Calculations on Pn-3m SiC2N4(110) on Pnma Ca3SiO(100) with r2SCAN+rVV10 yield a work of separation of 1.04 J/m², a shortest distance across of 2.45 Å and an interface dipole of 2.22 eV.
Calculations on a complex of Sr substituting for Hf and Zr substituting for Hf in monoclinic hafnium oxide with HSE (remark: the host may rearrange around Sr_Hf–Zr_Hf(+2); the host may rearrange around Sr_Hf–Zr_Hf(+1)) yield a transition level above valence band (+2/+1) of 0.28 eV and a transition level below conduction band (+2/+1) of 5.41 eV.
Calculations on BBaSe$_{3}$ (P1, #1) with AM05 yield a mean electron mass of 0.97 electron masses.
With r²SCAN, we obtain for Ag$_{9}$La$_{3}$Zn$_{2}$ (Immm, #71) an electrons per atom (filled shells, Zn 3d) of 10 and a band centre from the Fermi level (filled shells, Zn 3d) of -7.52 eV.
Calculations on AuKN$_{12}$ (C2/c, #15) with r²SCAN yield a field gradient Vzz (K) of 0.74 ×10²¹ V/m², a field gradient's asymmetry (K) of 0.77, a quadrupole coupling size (K) of 1.07 MHz and a highest NQR line (K) of 0.588 MHz.
Calculations on AgCuZnSiTe4 (I-4) with Boltzmann equation in r2SCAN+rVV10 yield a share of the lattice thermal conductivity that is tunnelling between modes at 300 K by the Boltzmann equation in r2SCAN of 3.00 %, a ratio of the best direction's lattice thermal conductivity to the worst's at 300 K by the Boltzmann equation in r2SCAN of 1.28, a lattice thermal conductivity in its worst direction at 300 K by the Boltzmann equation in r2SCAN of 2.34 W/(m K), a mean width of the phonons, as a share of their frequency, at 300 K by the Boltzmann equation in r2SCAN of 1.97 % and a mean lattice thermal conductivity at 300 K by the Boltzmann equation in r2SCAN of 2.77 W/(m K).
Calculations on CdMg$_{2}$O$_{3}$ (P-3m1, #164) (biaxially strained by -0.8% in the (10-10) plane) with r²SCAN yield a volume of 10.4 Å³ per atom.
Calculations on Rb3Y3NpO8 (R-3m) with r²SCAN yield an electron density of states mass of 13 m_e, an effective density of conduction states at 300 K of 1.2e+21 per cm³, a distance to the next conduction band of its spin of 0.03 eV, a distance to the conduction bottom of the other spin of 0.51 eV, a hole mass of 23 m_e and a hole density of states mass of 20 m_e.
With r²SCAN, we obtain for SrRuO3 (Cm) a mean electron mass of 10.00 electron masses.
Calculations on Ta4FeNi (I422) with r²SCAN yield an interband ε2 (0.5 eV) of 105, an interband ε2 (0.75 eV) of 68, an interband ε2 (1 eV) of 46, an interband ε2 (1.25 eV) of 44, an interband ε2 (1.5 eV) of 34 and an interband ε2 (2 eV) of 29.
Calculations on LaSeF (lanthanum fluoride selenide) (P-6m2, #187) with r²SCAN yield an electron Frohlich coupling of 1.51, an electron polaron binding of 49 meV, an electron polaron mass of 0.53 m_e, a hole Frohlich coupling of 2.32, a hole polaron binding of 76 meV and a hole polaron mass of 1.9 m_e.
With GGA-PBEsol, we obtain for ScZn$_{2}$Zr (Fm-3m, #225) a lowest optical phonon at the zone centre (negative if imaginary) of 138.8 cm⁻¹, an electron-phonon coupling constant λ of 0.431 and an electrons' mean free path at 300 K of 2.963 nm.
With r²SCAN, we obtain for Cs8Ga11Cl (R-3c) an elastic constant (C11) of 25.6 GPa, an elastic constant (C12) of 8.2 GPa, an elastic constant (C13) of 8.6 GPa, an elastic constant (C33) of 21.8 GPa, an elastic constant (C44) of 10.6 GPa and an elastic constant (C14) of 0.7 GPa.
With r²SCAN, we obtain for Hf6CO (P-31c) a density of 12.94 g/cm³, an energy above competing phases of 43 meV/atom, a cohesive energy of 7.13 eV/atom and a states at Fermi level of 0.23 per eV per atom.
Calculations on CuRb$_{2}$S$_{4}$V (Fddd, #70) (r2SCAN+rVV10 optimized structure) with G0W0@PBE yield a theoretical least direct gap of 2.81 eV.
With r²SCAN, we obtain for MoNi$_{6}$Sc (Pmm2, #25) an interband ε2 (3 eV) of 18 and an interband ε2 (5 eV) of 8.6.
With r2SCAN+rVV10, we obtain for Hg$_{2}$NpO$_{4}$ (P-1, #2) a free path beyond which half of the heat is carried at 300 K by the Boltzmann equation in r2SCAN of 7.1 nm and a share of the heat-carrying phonons' scattering that is by four-phonon collisions at 300 K by the Boltzmann equation in r2SCAN of 20.1 %.
Calculations on Sn on S's site in Sr2SnS4 (Ama2) (site 8c at 0.05 0.27 0.16) with r2SCAN+rVV10 with HSE06 band edges yield a zero phonon line (hole capture at charge 0) of 2.02 eV, a relaxation energy (hole capture at charge 0) of 0.66 eV, a mean phonon energy (hole capture at charge 0) of 22 meV, a classical barrier to nonradiative capture (hole capture at charge 0) of 0.71 eV, an emission peak if radiative (hole capture at charge 0) of 1.37 eV and an emission width at 300 K (hole capture at charge 0) of 0.45 eV.
Calculations on VMoMnFeAl (R3m) with r²SCAN yield a volume of 13.7 Å³ per atom.
Calculations on AuLi$_{10}$N$_{3}$ (P-6m2, #187) with HSE yield a theoretical band gap of 0.82 eV.
With revTPSS, we obtain for Al$_{2}$BaO$_{6}$Zr (R-3, #148) a theoretical smallest direct gap of 4.413 eV.
Calculations on Ba2CeNbO6 (C2/m) with r2SCAN+U yield a mean Bader charge (Ba) of 1.58 e, a mean Bader charge (Ce) of 2.08 e, a mean Bader charge (Nb) of 2.87 e and a mean Bader charge (O) of -1.35 e.
Calculations on amorphous Zr76Hf14Ta10 oxide with r2SCAN+rVV10 (remark: a learned potential made the glass) yield an electronic dielectric constant of 4.72 and a static dielectric constant of 22.7.
Calculations on Ag$_{12}$SeTe$_{6}$ (R-3, #148) with r²SCAN yield a theoretical band gap of 0.00 eV.
Calculations on rubidium hexafluorouranate(IV) (Cmcm) with r2SCAN+U yield an electrons per atom (filled shells, F 2p) of 5.6 and a band centre from the valence band top (filled shells, F 2p) of -4.54 eV.
Calculations on the (1-11) surface of LiGdHg16Be2Se20 (P1) with r2SCAN+rVV10 (remark: perhaps lowered by a distortion) yield a surface energy of 0.38 J/m².
Calculations on FeGe$_{2}$La$_{6}$S$_{14}$ (P3, #143) (calculated at 300 K) with r²SCAN yield a frequency below which heat is carried in 100 nm grains (50%) of 40 cm-1 and a frequency below which heat is carried in 100 nm grains (90%) of 85 cm-1.
With r²SCAN, we obtain for AlGa$_{3}$O$_{6}$ (R-3, #148) a strongest infrared line of 507 cm-1, a strongest infrared line's intensity of 2690 km/mol, a total infrared intensity of 7507 km/mol and a highest polar longitudinal frequency of 759 cm-1.
With r²SCAN, we obtain for Ba4Ga6O12S (I-43m) a shear modulus of 26.2 GPa, a Young's modulus of 70.6 GPa, a Poisson ratio of 0.35, a density of 4.30 g/cm³, a hydrostatic bulk modulus of 78.0 GPa and a universal anisotropy index of 0.42.
Calculations on As$_{2}$BaZn (I4/mmm, #139) with r2SCAN+rVV10 yield a bulk modulus of 56 GPa.
Calculations on conduction-band electrons in NiP$_{2}$W (P6$_{3}$/mmc, #194) with HSE06 + spin-orbit coupling yield a Seebeck coefficient at 900 K (doping 1e+21 per cm³) of -13 μV/K.
With HSE, we obtain for an O self-interstitial in Ga$_{2}$O$_{9}$Y$_{4}$ (P2$_{1}$/c, #14) a transition level above valence band (0/-2) of 2.57 eV and a transition level below conduction band (0/-2) of 2.77 eV.